Q: What does r²SCAN give for the (11-1) surface of SrMg9In3 (C2/m) (remark: on the second side of (11−1), next to Mg and Sr)?
A: The H2 dissociated-state energy with the fragments next to each other (r2SCAN meta-GGA) is -0.55 eV.